First-principles data

Crystal & Symmetry & Case & Theory & Result \\
\hline
BeSiO3 & Ibam & temperature: 300 & Boltzmann equation in the hybrid HSE06 & HSE06-BTE ⟨κ_l⟩ at 300 K 30.60 W m-1 K-1; lowest directional lattice thermal conductivity at 300 K from the Boltzmann transport equation with HSE06 26.03 W m-1 K-1; lattice thermal conductivity anisotropy ratio κ_max/κ_min at 300 K (BTE, HSE06) 1.43; mode-averaged relative phonon linewidth ⟨Γ/ω⟩ (HSE06 + BTE, 300 K) 0.84 %; relative coherence contribution to the lattice thermal conductivity at 300 K (BTE, HSE06) 1.66 % \\
LuMoO4 & #2 & temperature: 300 & Boltzmann equation in the hybrid HSE06 & HSE06-BTE ⟨κ_l⟩ at 300 K 7.05 W m-1 K-1; smallest principal value of the lattice thermal conductivity tensor at 300 K (HSE06) 5.35 W m-1 K-1; lattice thermal conductivity anisotropy ratio κ_max/κ_min at 300 K (BTE, HSE06) 1.55; mode-averaged relative phonon linewidth ⟨Γ/ω⟩ (HSE06 + BTE, 300 K) 1.64 %; relative coherence contribution to the lattice thermal conductivity at 300 K (BTE, HSE06) 3.67 % \\
ThOs2P2 & #62 & temperature: 300 & Boltzmann equation in the hybrid HSE06 & HSE06-BTE ⟨κ_l⟩ at 300 K 12.74 W m-1 K-1; lowest directional lattice thermal conductivity at 300 K from the Boltzmann transport equation with HSE06 11.10 W m-1 K-1; lattice thermal conductivity anisotropy ratio κ_max/κ_min at 300 K (BTE, HSE06) 1.37; mode-averaged relative phonon linewidth ⟨Γ/ω⟩ (HSE06 + BTE, 300 K) 0.57 %; relative coherence contribution to the lattice thermal conductivity at 300 K (BTE, HSE06) 1.12 % \\
ordered Ga0.2Al0.8P & #36 & temperature: 300, grain: 20 & Boltzmann equation in the hybrid HSE06 & HSE06-BTE ⟨κ_l⟩ at 300 K 40.72 W m-1 K-1; relative coherence contribution to the lattice thermal conductivity at 300 K (BTE, HSE06) 0.59 %; HSE06 mean lattice thermal conductivity κ_lat at 300 K including boundary scattering in 20 nm grains 6.7 W m-1 K-1 \\
BeAl10O16 & #160 & temperature: 300, grain: 20 & Boltzmann equation in the hybrid HSE06 & HSE06-BTE ⟨κ_l⟩ at 300 K 11.93 W m-1 K-1; lowest directional lattice thermal conductivity at 300 K from the Boltzmann transport equation with HSE06 9.96 W m-1 K-1; lattice thermal conductivity anisotropy ratio κ_max/κ_min at 300 K (BTE, HSE06) 1.30; mode-averaged relative phonon linewidth ⟨Γ/ω⟩ (HSE06 + BTE, 300 K) 1.04 %; relative coherence contribution to the lattice thermal conductivity at 300 K (BTE, HSE06) 8.05 %; HSE06 mean lattice thermal conductivity κ_lat at 300 K including boundary scattering in 20 nm grains 5.4 W m-1 K-1 \\